When hexagonal Sr(0001) covered by cubic NbC(100) is calculated with r2SCAN+rVV10, the work of separation per unit area is 1.39 J/m^2, the shortest interatomic distance across the interface is 2.79 Å and the contact potential difference Φ(NbC) − Φ(Sr) is 0.796 eV.
When P63/mmc AuSn(10-11) on I4/mmm Ca4Bi2O(001) is calculated with r2SCAN+rVV10 (remark: this method failed a lab check: work of separation), the work of separation per unit area is 1.07 J/m^2.
We ran r2SCAN+rVV10 on rhombohedral YOF(0001) covered by monoclinic Y2Si2O7(110) and found that its work of separation per unit area is 1.16 J/m^2, its shortest interatomic distance across the interface is 2.18 Å and its interfacial dipole shift is -0.07 eV.
When hexagonal Ru(10-11) covered by orthorhombic Fe3Al2Si4(010), coincidence cell 3 is calculated with r2SCAN+rVV10, the work of separation per unit area is 4.67 J/m^2, the shortest interatomic distance across the interface is 2.26 Å and the contact potential difference Φ(Fe3Al2Si4) − Φ(Ru) is 0.0723 eV.
We ran r2SCAN+rVV10 on rhombohedral Ni3S2(10-11) covered by cubic TiRu(110) and found that its work of separation per unit area is 3.07 J/m^2, its shortest interatomic distance across the interface is 2.29 Å and its contact potential difference Φ(TiRu) − Φ(Ni3S2) is -0.12 eV.
We ran r2SCAN+rVV10 on tetragonal PrOI(001) covered by orthorhombic TiGe2(111) (remark: this method failed a lab check: work of separation) and found that its work of separation per unit area is 0.26 J/m^2.
We ran r2SCAN+rVV10 on trigonal MgAl2C2(10-11) covered by orthorhombic Y3Ge4(001) (remark: this method failed a lab check: work of separation) and found that its work of separation per unit area is 1.19 J/m^2.
When SrSnO3(001) with a Cu(001) overlayer is calculated with r2SCAN+rVV10 (remark: this method failed a lab check: a work of adhesion's change between two substrates), the interface separation energy is 1.58 J/m^2, the work of adhesion (capped at twice the metal surface energy) is 1.58 J/m^2 and the equilibrium wetting angle θeq is 103 degrees.
We ran r2SCAN+rVV10 on cubic FeNi3(111) covered by hexagonal Ta5N6(0001) and found that its work of separation per unit area is 3.49 J/m^2, its shortest interatomic distance across the interface is 2.64 Å and its contact potential difference Φ(Ta5N6) − Φ(FeNi3) is -1.15 eV.
When tetragonal WSi2(001) covered by tetragonal Nb3Si(100) is calculated with r2SCAN+rVV10, the work of separation per unit area is 4.15 J/m^2, the shortest interatomic distance across the interface is 2.36 Å and the contact potential difference Φ(Nb3Si) − Φ(WSi2) is -0.846 eV.
When cubic SrF2(110) covered by cubic SrHg(110) is calculated with r2SCAN+rVV10 (remark: this method failed a lab check: work of separation), the work of separation per unit area is 0.864 J/m^2.
We ran r2SCAN+rVV10 on cubic BAs(110) covered by cubic Sc2O3(110) and found that its work of separation per unit area is 1.76 J/m^2, its shortest interatomic distance across the interface is 1.48 Å and its interfacial dipole shift is -3.53 eV.
We ran r2SCAN+rVV10 on orthorhombic La2TiO5(001) covered by H-phase Ti2AlN(0001) (remark: this method failed a lab check: work of separation) and found that its work of separation per unit area is 2.30 J/m^2.
When rhombohedral NiTiO3(0001) covered by cubic PbS(111) is calculated with r2SCAN+rVV10, the work of separation per unit area is 0.87 J/m^2, the shortest interatomic distance across the interface is 2.29 Å and the interfacial dipole shift is -0.41 eV.
When C49 HfGe2(021) covered by hexagonal WN(0001) is calculated with r2SCAN+rVV10, the work of separation per unit area is 4.10 J/m^2, the shortest interatomic distance across the interface is 2.45 Å and the contact potential difference Φ(WN) − Φ(HfGe2) is 0.574 eV.
We ran r2SCAN+rVV10 on orthorhombic CaTiO3(001) covered by orthorhombic ZrGeTe4(010) and found that its work of separation per unit area is 0.324 J/m^2, its shortest interatomic distance across the interface is 3.05 Å and its interfacial dipole shift is -0.182 eV.